Computed values

Task: estimate the r2SCAN result for tetragonal YAg4Zn2 (#139).
Answer: bandwidth of hyperbolic dispersion 0.00 eV and mean interband ε″ (800–2500 nm) 38

Q: What does PBEsol give for orthorhombic ordered Cs0.5Rb0.5NaZrO3 (#38)?
A: The bulk modulus is 56 GPa.

Task: estimate the r2SCAN result for orthorhombic SrMgPd(112) surface (#62).
Answer: electron work function 3.06 eV

Task: estimate the r2SCAN+D3(BJ) result for orthorhombic Au5Ag(010) surface (#65) (film 12.4 angstroms in thickness).
Answer: surface energy per unit area 1.40 J/m2

Task: estimate the HSE06 result for the (10-10) surface of hexagonal ZrO (P-62m) (16.7 Å film).
Answer: density of electronic states g(E) within roughly 0.2 eV on either side of the Fermi level 0.251 states/eV per atom

Task: estimate the HSE06 result for trigonal tristrontium diphosphide (#164).
Answer: calculated smallest direct gap 1.827 eV

Q: What does HSE06 give for FeSeCl7 (P1)?
A: The calculated electronic band gap is 3.44 eV.

Task: estimate the r2SCAN+rVV10 result for monoclinic K2CrPu2Se6 (#12).
Answer: net magnetization 0.43 T and spin polarisation at the Fermi level 100 %

Q: What does r2SCAN give for tetragonal Nd5Ga3 (#140)?
A: The 5d orbital population per Nd atom (occupied states) is 2.1, the mean energy of the filled neodymium 5d states measured from the Fermi level is -1.37 eV, the 4s orbital population per Ga atom (occupied states) is 1.2, the mean energy of the filled gallium 4s states measured from the Fermi level is -6.00 eV, the 4p orbital population per Ga atom (occupied states) is 2.3 and the mean energy of the filled gallium 4p states measured from the Fermi level is -1.44 eV.

Task: estimate the r2SCAN result for orthorhombic Hf6In5Sb (#65).
Answer: Sb-site Vzz -13.9 ×10²¹ V/m², EFG asymmetry parameter η at the Sb site 0.37, Sb quadrupolar coupling constant CQ (absolute value) 182 MHz and highest ν_NQR(Sb) 53.2 MHz

Q: What does r2SCAN give for tetragonal YHfCo2 (#123)?
A: The ħω_p (intraband, unscreened) is 4.64 eV, the lowest bulk plasmon energy is 13.70 eV, the solar-weighted absorptance of an optically thick sample is 50 %, the VLT (10 nm film) is 26 %, the bandwidth of hyperbolic dispersion is 0.00 eV and the mean interband ε″ (800–2500 nm) is 11.

Q: What does r2SCAN+U give for orthorhombic dysprosium manganite (at 600 kelvin)?
A: The frequency below which phonons contribute 50% of κL is 68 cm^-1 and the frequency below which phonons contribute 90% of κL is 406 cm^-1.